Simulation summary

Crystal & Space group & Method & Remark & Result \\
\hline
Nb$_2$AsP & Imm2, No. 44 & PET-OMat-S (machine-learned potential) & - & volume of the unit cell 136.1 Å³; number of formula units Z 2 \\
Zn$_3$SSe$_2$ & P3m1, No. 156 & HSE06 & - & volume of the unit cell 132.5 Å³; number of atoms in the cell 6 \\
K$_3$NaTeSeO$_6$ & P3, No. 143 & r2SCAN+D3(BJ) & - & volume of the unit cell 206.6 Å³; number of formula units Z 1 \\
barium lanthanum ruthenium oxide (Ba2LaRuO6) & R-3 & PBEsol & not the ground state & volume of the unit cell (hexagonal axes, Z = 3) 459.5 Å³; volume per atom 15.32 Å³ \\
Al$_3$Si & Pmma, No. 51 & r²SCAN & - & volume of the unit cell (80 atoms) 1363 Å³; volume per atom 17.04 Å³ \\
Y$_2$AlN$_3$ & Immm, No. 71 & LDA & - & volume of the unit cell 147.9 Å³; number of atoms in the cell 12 \\
Zn$_3$Lu$_4$Ga & P4/mmm, No. 123 & PBEsol & - & volume of the unit cell (8 atoms) 162.1 Å³; volume per atom 20.26 Å³ \\
VTaNbC$_3$ & P4mm, No. 99 & r2SCAN+rVV10 & - & volume of the unit cell 127.3 Å³; number of formula units Z 2 \\
WMoN$_2$ & P$\bar{6}$m2, No. 187 & PET-MAD-S 1.6 (machine-learned potential) & - & volume of the unit cell 40.43 Å³; number of formula units Z 1 \\
rutile TiO$_2$ & - & LDA+U & - & volume of the unit cell (6 atoms) 61.18 Å³; volume per atom 10.20 Å³ \\
Y$_2$Al$_3$N$_5$ & I4/mmm, No. 139 & MACE-MPA-0 (machine-learned potential) & - & volume of the unit cell (Z = 2) 233.9 Å³ \\
KInOF2 & P4/mmm & r²SCAN & - & volume of the unit cell (Z = 1) 76.25 Å³ \\